DFT results

r2SCANh predicts that alpha-MnS has a unit cell volume (8 atoms) of 140.1 Å³. PET-OMat-S (machine-learned potential) gives WMo2O9 [Cmmm, no. 65] a unit cell volume (Z = 2) of 368.0 Å³. DFT-PBEsol predicts that SnNiBaGe2 [I4mm, no. 107] has a unit cell volume (Z = 2) of 214.1 Å³ and a volume per atom of 21.41 Å³. SevenNet-0+D3(BJ) (machine-learned potential) gives TiS3 [P21/m, no. 11] a unit cell volume of 139.8 Å³ and a number of formula units Z of 2. DFT-r2SCAN predicts that Sn3Pt4NiCa2 [P-4m2, no. 115] has a unit cell volume (10 atoms) of 204.1 Å³. PET-OMat-S (machine-learned potential) predicts that CuPbTe2 [P4/mmm, no. 123] has a unit cell volume (4 atoms) of 114.7 Å³. PET-OMat-S (machine-learned potential) predicts that Bi2Cr3 [R-3m, no. 166] has a unit cell volume (hexagonal axes) of 562.7 Å³ and a number of atoms in the cell of 30. PBEsol+D3(BJ) gives chalcopyrite AgAlS2 [I-42d] a unit cell volume of 321.4 Å³ and a number of formula units Z of 4.